Simulation summary

YbLi₃Sb₂ [P3̄m1]; r2SCAN; mean Bader basin volume (Li): 3.8 Å³; mean Bader basin volume (Yb): 17.8 Å³; mean Bader basin volume (Sb): 49.5 Å³
CeS₂H₂Cl [P2₁/m]; r2SCAN; mean Bader basin volume (Ce): 19.6 Å³; mean Bader basin volume (H): 7.6 Å³; mean Bader basin volume (S): 25.3 Å³; mean Bader basin volume (Cl): 28.4 Å³
Hg3USe2Cl6 [C2/m]; r²SCAN+rVV10; mean Bader basin volume (Hg): 26.4 Å³; mean Bader basin volume (U): 18.8 Å³; mean Bader basin volume (Se): 27.9 Å³; mean Bader basin volume (Cl): 31.0 Å³
Nb₁₄TaTi [Cmmm]; r2SCAN; mean Bader basin volume (Ti): 12.0 Å³; mean Bader basin volume (Ta): 19.9 Å³; mean Bader basin volume (Nb): 18.2 Å³
CoFe5(PO4)6 [R3]; r²SCAN+U; mean Bader basin volume (Co): 7.7 Å³; mean Bader basin volume (Fe): 7.9 Å³; mean Bader basin volume (P): 2.8 Å³; mean Bader basin volume (O): 14.9 Å³
platinum(II) sulfate [Cc]; r²SCAN+rVV10; mean Bader basin volume (Pt): 22.2 Å³; mean Bader basin volume (S): 3.7 Å³; mean Bader basin volume (O): 14.0 Å³
InRuSc [I4mm]; r2SCAN; mean Bader basin volume (Sc): 10.8 Å³; mean Bader basin volume (Ru): 22.7 Å³; mean Bader basin volume (In): 20.8 Å³
Np₂K₂Se₅ [Cmce]; r²SCAN+rVV10; mean Bader basin volume (K): 21.6 Å³; mean Bader basin volume (Np): 19.8 Å³; mean Bader basin volume (Se): 33.2 Å³
Ga₂Co₃Y [P6̄2m]; r2SCAN; mean Bader basin volume (Y): 14.8 Å³; mean Bader basin volume (Co): 14.3 Å³; mean Bader basin volume (Ga): 16.2 Å³
Fe₄Sr₂CP₃ [Amm2]; r2SCAN; mean Bader basin volume (Sr): 18.4 Å³; mean Bader basin volume (Fe): 11.5 Å³; mean Bader basin volume (C): 15.3 Å³; mean Bader basin volume (P): 22.3 Å³
NiPdAs6 [C2/m]; r2SCAN; mean Bader basin volume (Ni): 12.2 Å³; mean Bader basin volume (Pd): 17.7 Å³; mean Bader basin volume (As): 20.5 Å³
Ga₂Pt₂MnTi [P3̄m1]; r2SCAN; mean Bader basin volume (Ti): 10.3 Å³; mean Bader basin volume (Mn): 11.5 Å³; mean Bader basin volume (Pt): 21.9 Å³; mean Bader basin volume (Ga): 12.5 Å³
dichlorodifluoromethane [Fdd2]; r²SCAN+rVV10; mean Bader basin volume (C): 3.8 Å³; mean Bader basin volume (Cl): 29.4 Å³; mean Bader basin volume (F): 15.6 Å³
LaIr [Pnma]; r2SCAN; mean Bader basin volume (La): 21.4 Å³; mean Bader basin volume (Ir): 26.6 Å³
Ti6MoRh5 [Cmmm]; r2SCAN; mean Bader basin volume (Ti): 9.6 Å³; mean Bader basin volume (Mo): 19.2 Å³; mean Bader basin volume (Rh): 20.2 Å³
PaOCl [C2/m]; r²SCAN+rVV10; mean Bader basin volume (Pa): 20.3 Å³; mean Bader basin volume (O): 11.4 Å³; mean Bader basin volume (Cl): 30.0 Å³